Calculated properties

* AlNbO4 (aluminium niobate) (P-4m2, no. 115): PET-OMat-S (machine-learned potential) conventional cell volume (Z = 1) 61.53 Å³, volume per atom 10.26 Å³